Computed values

| Formula | Space group | Functional | Result |
|---|---|---|---|
| calcium iridate | #148 | r²SCAN | unit cell volume (hexagonal axes, 30 atoms) 378.9 Å³ |
| Fe7PtPd6 | P4/mmm | PBEsol | unit cell volume 185.1 Å³; number of atoms in the cell 14; volume per atom 13.22 Å³ |
| RhIn3 | P42/mnm | r²SCAN | unit cell volume 356.1 Å³; number of atoms in the cell 16 |
| Ba2MgF6 | I4/mmm | HSE06 | unit cell volume 270.2 Å³; number of atoms in the cell 18; volume per atom 15.01 Å³ |
| C₄H₅BrN₂S | #29 | r2SCAN+rVV10 | unit cell volume 660.4 Å³; number of atoms in the cell 52 |
| CdZr₃N | #47 | r2SCAN+rVV10 | unit cell volume (5 atoms) 92.27 Å³; volume per atom 18.45 Å³ |
| LaIrAs | #109 | r²SCAN | unit cell volume 265.9 Å³; number of atoms in the cell 12 |
| Ba₂LuBeO₃(BO₃) | #160 | r²SCAN | unit cell volume (hexagonal axes) 454.1 Å³; number of atoms in the cell 33 |